| Formula | Space group | Functional | Remark | Result |
|---|---|---|---|---|
| Sn5C3Ge2 | I-4m2 | HISS | - | unit cell volume 397.4 Å³; number of formula units Z 2; volume per atom 19.87 Å³ |
| Ge2Ga2Te5 | R3m | rev-vdW-DF2 | - | volume of the conventional unit cell (hexagonal axes) 738.3 Å³; number of atoms in the cell 27; volume per atom 27.35 Å³ |
| ScInAlN3 | P3m1 | PBEsol | - | unit cell volume 64.25 Å³; number of formula units Z 1 |
| CaHfO | Pmmn | r2SCAN | - | volume of the unit cell 1303 Å³; number of formula units Z 26 |
| YCuAlP | P4/nmm | r2SCAN+rVV10 | - | unit cell volume (Z = 2) 152.3 Å³; volume per atom 19.04 Å³ |
| CsCl-type CuPd | - | optB86b-vdW | - | unit-cell volume (Z = 1) 26.66 Å³ |
| MgHg3O4 | P-43m | MACE-MPA-0 (machine-learned potential) | - | cell volume 134.4 Å³; number of formula units Z 1; volume per atom 16.80 Å³ |
| Ga2AlPAs2 | Cm | PBEsol | - | volume of the unit cell (Z = 2) 262.5 Å³; volume per atom 21.87 Å³ |
| Ag2Nb2N3F3 | C2 | SevenNet-0 (machine-learned potential) | - | unit-cell volume (20 atoms) 270.9 Å³; volume per atom 13.54 Å³ |
| pyrite-type Ir3Te8 | R-3 | r2SCAN | - | unit cell volume (hexagonal axes, Z = 3) 823.7 Å³; volume per atom 24.96 Å³ |
| Ti4CuBi2 | I4/mcm | PET-MAD-S 1.6 (machine-learned potential) | - | cell volume 547.5 Å³; number of atoms in the cell 28; volume per atom 19.55 Å³ |
| ZrCoGe | P4/nmm | r2SCAN | - | volume of the unit cell (Z = 2) 93.50 Å³; volume per atom 15.58 Å³ |
| MgZr5In3 | P63/mcm | r2SCAN | - | unit cell volume 399.2 Å³; number of formula units Z 2 |
| MgCd2STeSe | C2/c | LDA | - | volume of the unit cell 531.4 Å³; number of formula units Z 4 |
| K2NiCl5 | I4mm | PBEsol | - | volume of the unit cell 421.2 Å³; number of formula units Z 2 |
| ordered InSe0.75S0.25 | Pm-3m | r2SCAN | - | unit cell volume (8 atoms) 196.7 Å³ |
| Mn3FePt4 | P4/mmm | PBEsol | not the ground state | volume of the unit cell 112.9 Å³; number of formula units Z 1; volume per atom 14.11 Å³ |
| Ca2Co3Ge5 | C2/c | r2SCAN | - | volume of the unit cell 653.6 Å³; number of formula units Z 4 |
| La4Sc | I4/mmm | r2SCAN+SOC | - | conventional cell volume 344.4 Å³; number of atoms in the cell 10 |
| ScPt2Si | Cmcm | HSE06 | - | conventional cell volume 252.7 Å³; number of formula units Z 4 |
| Ga2AlN3 | I-4m2 | RPBE | - | cell volume V 142.9 Å³; number of formula units Z 2 |
| gamma-GaSe | - | r2SCAN+D3(BJ) | - | unit cell volume (hexagonal axes, 12 atoms) 293.6 Å³ |
| NbP | P-6m2 | PET-OMAD-S (machine-learned potential) | - | unit cell volume (2 atoms) 31.07 Å³; volume per atom 15.53 Å³ |
| Co4Al2InGe | Pmmm | PET-OMat-S (machine-learned potential) | - | cell volume V 101.9 Å³; number of formula units Z 1 |